{"compound": "NH4CrCl3", "space_group": "P-1", "method": "r2SCAN+rVV10", "ρ [g/cm^3]": 2.29, "E_compound − E_competing phases [meV atom⁻¹]": 0, "crystal binding energy relative to isolated atoms [eV atom⁻¹]": 3.38}
{"compound": "CuICl", "space_group": "P2_1/c", "method": "r2SCAN+rVV10", "V/N [Å3/atom]": 27.0}